Computed values

- AgAl3Ge2Sr3 [P-62m]: r²SCAN colour CIELAB (L*) 81, colour CIELAB (a*) -1, colour CIELAB (b*) 5, colour CIELAB (C*) 5
- Y4GaSn3 [Pmm2]: r²SCAN colour CIELAB (L*) 72, colour CIELAB (a*) 0.00, colour CIELAB (b*) -1, colour CIELAB (C*) 1
- HfPd2Pt5 [Fmmm]: r²SCAN colour CIELAB (L*) 86, colour CIELAB (a*) -1, colour CIELAB (b*) 2, colour CIELAB (C*) 2
- Al3BaSi [I4mm]: r²SCAN colour CIELAB (L*) 81, colour CIELAB (a*) 0.00, colour CIELAB (b*) -3, colour CIELAB (C*) 3
- Mg7Zn5 [C2/m]: r²SCAN colour CIELAB (L*) 94, colour CIELAB (a*) 0.00, colour CIELAB (b*) 0.00, colour CIELAB (C*) 0.00
- Ge4InLa2Pd3 [P-4m2]: r²SCAN colour CIELAB (L*) 77, colour CIELAB (a*) -4, colour CIELAB (b*) 2, colour CIELAB (C*) 4
- Al5NbPd4 [P4/mmm]: r²SCAN colour CIELAB (L*) 78, colour CIELAB (a*) 6, colour CIELAB (b*) 13, colour CIELAB (C*) 14
- TaTi2Zn [P4/mmm]: r²SCAN colour CIELAB (L*) 79, colour CIELAB (a*) -4, colour CIELAB (b*) 2, colour CIELAB (C*) 4
- VGeAs [P4/nmm]: r²SCAN colour CIELAB (L*) 77, colour CIELAB (a*) 1, colour CIELAB (b*) 0.00, colour CIELAB (C*) 1
- BaIr2SbSn [P2_1/m]: r²SCAN colour CIELAB (L*) 78, colour CIELAB (a*) -1, colour CIELAB (b*) 11, colour CIELAB (C*) 11
- Co2HfMg [Fm-3m]: r²SCAN colour CIELAB (L*) 76, colour CIELAB (a*) 1, colour CIELAB (b*) 0.00, colour CIELAB (C*) 1
- CrB-type scandium monosilicide: r²SCAN colour CIELAB (L*) 71, colour CIELAB (a*) 0.00, colour CIELAB (b*) -4, colour CIELAB (C*) 4